r2SCAN+U gives potassium magnesium plutonium chloride (K₂MgPuCl₆) (P2₁/c) a spin splitting between the valence band edges of 4.93 eV and a CBM offset between the two spin channels of 0.26 eV.

r2SCAN predicts that intermetallic Y₃Ti₂Al₉ (Immm) has an average volume per atom of 19.7 Å3/atom.

r2SCAN predicts that Pd6AuSb (P-6m2) has a Pd 4d partial density of states at the Fermi level per eV per Pd atom of 0.44, an Au 5d partial density of states at the Fermi level per eV per Au atom of 0.20, a Sb 5s partial density of states at the Fermi level per eV per Sb atom of 0.16 and a Sb 5p partial density of states at the Fermi level per eV per Sb atom of 0.21.

r2SCAN+rVV10 with HSE06 band edges gives a tin antisite on the zinc site (SnZn) in Zn₂Sn₂As₃P (C2) (in the growth regime where the defect forms most readily) a midgap formation energy of 0.69 eV.

r2SCAN+rVV10 gives C15H7N3S2 (P21/m) a VB1–VB2 splitting of 0.15 eV.

r2SCAN with spin–orbit coupling predicts that rubidium manganese sulfide (Rb₂MnS₃) (Cmce) has a MAE/V of 0.086 MJ/m³, a magnetic anisotropy ΔE of 0.095 meV per magnetic atom and a spin-only saturation magnetization μ₀M_s of 0.20 T.

r2SCAN+U predicts that cobalt niobate (C2/m) has a 3d orbital population per Co atom (occupied states) of 7.1, a cobalt 3d band centre (filled states only, valence band top at zero) of -2.49 eV, a 4d orbital population per Nb atom (occupied states) of 2.5, a niobium 4d band centre (filled states only, valence band top at zero) of -3.97 eV, a 2p orbital population per O atom (occupied states) of 4.9 and an oxygen 2p band centre (filled states only, valence band top at zero) of -2.75 eV.

PBEsol predicts that tantalum germanide (Ta₅Ge) (Cmmm) (remark: without LO-TO splitting) has an ω_max(Γ) of 200 cm^-1.

HSE06 predicts that C4H3KN2O2S (P2/c) has a computed band gap Eg of 4.13 eV.

r2SCAN predicts that NaPa(AsO₄)₂ (I4̄m2) has a 6d orbital population per Pa atom (occupied states) of 1.5, a protactinium 6d band centre (filled states only, valence band top at zero) of -3.43 eV, a 5f orbital population per Pa atom (occupied states) of 1.4, a protactinium 5f band centre (filled states only, valence band top at zero) of -1.90 eV, a 4s orbital population per As atom (occupied states) of 0.6 and an arsenic 4s band centre (filled states only, valence band top at zero) of -7.90 eV.

r2SCAN+D4 gives LaBiAl2O6 (R3) (+3% biaxial strain in the (0001) plane) an E_strain of 25.90 meV atom⁻¹ and a direction-averaged in-plane stress σip (positive for tension) of 12.12 GPa.

r2SCAN+rVV10 gives LiNpCl6 (R-3) a net magnetic moment μ of 0.25 Bohr magnetons per atom.